Q: What does PET-OMAD-S (machine-learned potential) give for monoclinic AgPd3Zn2Si4 (space group C2, No. 5)?
A: The transverse acoustic velocity v_T in polycrystalline form is 2.448 km/s and the Debye temperature from elastic wave velocities is 324.3 K.

Task: estimate the r2SCAN + SOC result for electrons in Sr2Cu2O5 (space group Pbam) (remark: The undoped crystal's own electrons and holes change the coefficient by 10 μV/K or more up to 10²¹ per cm³ at 300 K, up to 10²¹ at 600 K and up to 10²¹ at 900 K, and the second set's often at heavier doping and lower temperature too. Those values hang on the overlap, and on giving electrons and holes the same relaxation time. r2SCAN can close a real gap).
Answer: Seebeck coefficient at 600 K and a carrier concentration of 1e+18 cm⁻³ -26 μV K⁻¹, Seebeck coefficient at 600 K and a carrier concentration of 1e+19 cm⁻³ -26 μV K⁻¹, Seebeck coefficient at 600 K and a carrier concentration of 1e+20 cm⁻³ -28 μV K⁻¹ and Seebeck coefficient at 600 K and a carrier concentration of 1e+21 cm⁻³ -35 μV K⁻¹

Q: What does MS-PBEl give for trigonal PbCo2F6 (space group P-31m, No. 162)?
A: The maximum local spin moment is 2.757 μ_B.

Task: estimate the r²SCAN result for tetragonal Li2SrCeF8 (space group I-4, No. 82).
Answer: Sr-site V_zz -3.37 ×10²¹ V/m², Sr quadrupolar asymmetry parameter η_Q 0.00, modulus of the strontium nuclear quadrupole coupling e²Qq/h 24.8 MHz, highest zero-field quadrupole resonance frequency of the Sr nuclei 4.14 MHz, Ce-site V_zz -7.40 ×10²¹ V/m² and Ce quadrupolar asymmetry parameter η_Q 0.00

Task: estimate the r2SCAN+rVV10 result for P63/mmc Ti(10-11) on I-42d CdSiAs2(110).
Answer: shortest nearest-neighbor distance across the interface 2.43 angstrom and interface dipole -0.37 eV

Task: estimate the r²SCAN result for rhombohedral Ni2CoPdTe6 (space group R3, No. 146).
Answer: tellurium 5s occupation number per atom 1.9, centroid of the occupied Te 5s PDOS (E_F = 0) -11.84 eV, tellurium 5p occupation number per atom 4.2 and centroid of the occupied Te 5p PDOS (E_F = 0) -3.65 eV

Task: estimate the r²SCAN result for ZnTi(SO4)3 (space group R3c) (remark: signs depend on the cell's orientation).
Answer: piezo coefficient d15 1.1 pC/N, piezo coefficient d22 3.1 pC/N, piezo coefficient d31 2.2 pC/N and piezo coefficient d33 -3.2 pC/N

Q: What does r²SCAN give for Y2MgRhO6 (space group P21/c)?
A: The elastic constant C46 is -5.1 GPa.

Q: What does r²SCAN give for orthorhombic RbCa2TaO5 (space group Immm, No. 71)?
A: The volume is 15 Å³ per atom.

Q: What does r2SCAN+rVV10 give for monoclinic C10H12CdN10O4S2 (space group P2_1/c, No. 14)?
A: The cadmium 4d occupation number per atom is 10, the Cd 4d-band center vs. VBM (occupied states) is -6.78 eV, the carbon 2p occupation number per atom is 2.4, the C 2p-band center vs. VBM (occupied states) is -5.42 eV, the oxygen 2p occupation number per atom is 4.6 and the O 2p-band center vs. VBM (occupied states) is -4.47 eV.

Task: estimate the HSE12s result for tetragonal YAgZnAl2 (space group I4mm, No. 107) (at the lattice parameters of YCuZnAl2).
Answer: lowest zone-centre optic mode frequency (negative when imaginary) 99.90 cm⁻¹

Q: What does r²SCAN give for Cs2KRh(CN)6 (space group P21/c)?
A: The G-modulus is 5.2 GPa, the modulus of elasticity is 14.1 GPa, the ν is 0.35, the mass density is 2.62 g/cm3, the bulk modulus B is 15.7 GPa and the elastic anisotropy index Aᵁ is 0.84.